Calculated properties

Au6 Ga1 Zr1 in C2/m by DFT (r2SCAN) → 4d orbital population per Zr atom (occupied states) 3.1, centre of gravity of the occupied Zr 4d states with respect to the Fermi energy -3.27 eV, 5d orbital population per Au atom (occupied states) 9.6, centre of gravity of the occupied Au 5d states with respect to the Fermi energy -5.01 eV, 4s orbital population per Ga atom (occupied states) 1.5, centre of gravity of the occupied Ga 4s states with respect to the Fermi energy -6.53 eV
ordered Rb0.5Li0.5F in C2/c by DFT (r2SCAN) → 4p orbital population per Rb atom (occupied states) 6.0, DOS-weighted average of E − E_VBM over occupied Rb 4p states -7.18 eV, 2p orbital population per F atom (occupied states) 5.9, DOS-weighted average of E − E_VBM over occupied F 2p states -0.61 eV
Ca2Ir5SnSi2 in P4/mbm by DFT (r2SCAN) → 5d orbital population per Ir atom (occupied states) 8.3, centre of gravity of the occupied Ir 5d states with respect to the Fermi energy -2.85 eV, 5s orbital population per Sn atom (occupied states) 1.4, centre of gravity of the occupied Sn 5s states with respect to the Fermi energy -8.33 eV, 5p orbital population per Sn atom (occupied states) 2.9, centre of gravity of the occupied Sn 5p states with respect to the Fermi energy -3.94 eV
Al3 Sb1 V12 in Pmmm by DFT (r2SCAN) → 5p orbital population per Sb atom (occupied states) 3.7, centre of gravity of the occupied Sb 5p states with respect to the Fermi energy -4.39 eV
Am1 Bi1 Ca1 O6 Sr1 in P-1 by DFT (r2SCAN) → 6s orbital population per Bi atom (occupied states) 1.7, DOS-weighted average of E − E_VBM over occupied Bi 6s states -8.40 eV, 6p orbital population per Bi atom (occupied states) 1.3, DOS-weighted average of E − E_VBM over occupied Bi 6p states -4.28 eV, 6d orbital population per Am atom (occupied states) 1.5, DOS-weighted average of E − E_VBM over occupied Am 6d states -3.56 eV
C14H18Cl2N2O2 in P-1 by r2SCAN+rVV10 → 2p orbital population per C atom (occupied states) 2.7, DOS-weighted average of E − E_VBM over occupied C 2p states -5.04 eV, 1s orbital population per H atom (occupied states) 0.6, DOS-weighted average of E − E_VBM over occupied H 1s states -6.19 eV, 2p orbital population per O atom (occupied states) 4.1, DOS-weighted average of E − E_VBM over occupied O 2p states -4.71 eV
K2URuO6 in Fm-3m by DFT (r2SCAN) → 3p orbital population per K atom (occupied states) 5.9, centre of gravity of the occupied K 3p states with respect to the Fermi energy -13.14 eV, 6d orbital population per U atom (occupied states) 1.7, centre of gravity of the occupied U 6d states with respect to the Fermi energy -4.81 eV, 5f orbital population per U atom (occupied states) 2.5, centre of gravity of the occupied U 5f states with respect to the Fermi energy -3.59 eV
Cu1 Ge4 Hf2 in Cmcm by DFT (r2SCAN) → 4p orbital population per Ge atom (occupied states) 2.8, centre of gravity of the occupied Ge 4p states with respect to the Fermi energy -3.62 eV
V2FeCoP2 in Pmc21 by DFT (r2SCAN) → 3d orbital population per V atom (occupied states) 4.1, centre of gravity of the occupied V 3d states with respect to the Fermi energy -2.43 eV, 3d orbital population per Fe atom (occupied states) 7.0, centre of gravity of the occupied Fe 3d states with respect to the Fermi energy -2.34 eV, 3d orbital population per Co atom (occupied states) 7.9, centre of gravity of the occupied Co 3d states with respect to the Fermi energy -2.55 eV
Sb2 Sn2 Te5 in P-3m1 by r2SCAN+rVV10 → 5s orbital population per Te atom (occupied states) 1.8, DOS-weighted average of E − E_VBM over occupied Te 5s states -11.55 eV, 5p orbital population per Te atom (occupied states) 4.3, DOS-weighted average of E − E_VBM over occupied Te 5p states -3.04 eV
Ba1 Cl8 Fe2 Rb1 in C2/m by r2SCAN+U+rVV10 → 4p orbital population per Rb atom (occupied states) 6.0, centre of gravity of the occupied Rb 4p states with respect to the Fermi energy -10.11 eV, 5p orbital population per Ba atom (occupied states) 6.0, centre of gravity of the occupied Ba 5p states with respect to the Fermi energy -12.70 eV, 3d orbital population per Fe atom (occupied states) 6.0, centre of gravity of the occupied Fe 3d states with respect to the Fermi energy -5.62 eV
B1 Li1 O3 Zn1 in P-1 by DFT (r2SCAN) → 3d orbital population per Zn atom (occupied states) 9.9, DOS-weighted average of E − E_VBM over occupied Zn 3d states -4.16 eV, 2p orbital population per B atom (occupied states) 1.0, DOS-weighted average of E − E_VBM over occupied B 2p states -4.53 eV, 2p orbital population per O atom (occupied states) 5.2, DOS-weighted average of E − E_VBM over occupied O 2p states -2.91 eV